Formula & Space group & Functional & Result \\
\hline
gold trichloride (AuCl₃) & P2₁/c, no. 14 & PET-MAD-S 1.6+D3(BJ) (machine-learned potential) & unit cell volume 408.9 Å³; number of formula units Z 4 \\
La₄HfAs₅ & I4, no. 79 & r2SCAN & cell volume (20 atoms) 549.7 Å³ \\
LaCu2Ni3 & P6/mmm & PET-OMat-S (machine-learned potential) & conventional cell volume (Z = 1) 88.48 Å³ \\
A15 V3Ir & Pm-3n & PET-OMat (a learned potential that was trained on PBE), at its own relaxed structure and not DFT's & volume of the unit cell (Z = 2) 109.5 Å³; volume per atom 13.69 Å³ \\
Sr₃AsBr₃ & Pm3̄m, no. 221 & r2SCAN+SOC & volume of the unit cell (Z = 1) 244.6 Å³; volume per atom 34.94 Å³ \\
SiGe & Pmma, no. 51 & r2SCAN+rVV10 & unit cell volume 85.16 Å³; number of atoms in the cell 4; volume per atom 21.29 Å³ \\
NdOs2Ir2B4 & P-4 & r2SCAN+rVV10 & volume of the unit cell 229.3 Å³; number of formula units Z 2 \\
La2InGaSe5 & Cmc21 & r2SCAN+rVV10 & cell volume V 1012 Å³; number of atoms in the cell 36 \\
FeO & P42/m & r2SCAN+U & unit-cell volume (Z = 6) 201.1 Å³; volume per atom 16.76 Å³ \\
HfSnO₄ & I4₁/a, no. 88 & r2SCAN+rVV10 & unit cell volume (Z = 4) 269.3 Å³ \\
Rb2Pb2S3 & I213 & r2SCAN+rVV10 & unit cell volume (Z = 4) 987.8 Å³; volume per atom 35.28 Å³ \\
In₃Al₂N₅ & Pna2₁, no. 33 & r2SCAN & unit cell volume 529.2 Å³; number of atoms in the cell 40 \\
Zn₅CrNi₂O₈ & P4/mmm, no. 123 & PBEsol & volume of the conventional unit cell 152.6 Å³; number of formula units Z 1 \\
WFe2Pt & I-4m2 & PBEsol & volume of the conventional unit cell (Z = 2) 103.3 Å³ \\
Tl2Mn3F8 & C2/m & r2SCAN+U & cell volume (26 atoms) 459.4 Å³ \\
RbScTe₂ & R3̄m, no. 166 & PBEsol & unit cell volume (hexagonal axes, Z = 3) 393.3 Å³; volume per atom 32.78 Å³ \\